At the PET-MAD-S 1.6 (machine-learned potential) level, Pt3Hf2Cd2 (space group #8) shows a unit cell volume of 267.2 Å³, a number of formula units Z of 2 and a volume per atom of 19.09 Å³.